Calculated properties

Compound & Symmetry & Theory & Crystallographic density Dx [g/cm³] & E_compound − E_competing phases [meV per atom] \\
\hline
SrLiN & P42/mmc & rev-vdW-DF2 & 3.35 & -23 \\